compound	space group	case	theory	calculated electronic band gap [eV]
Cu3Co9O16	C222	-	HSE06	2.46
gallium dibromide	#12	pressurized to 6 GPa	DD-PBE0	3.74
SnAlCo	#62	lattice fixed to that of CoAlGe	optPBE-vdW	0.00
Ag8OF6	#148	-	r²SCAN	0.00
cubic cesium lead fluoride	#221	-	HSE06	3.81
NiRhMo	#194	lattice fixed to that of TaRhNi	r²SCAN	0.00
KPu2Cl7	Cmmm	-	HSE06	3.48
V2InYO8	#119	-	HSE06	4.17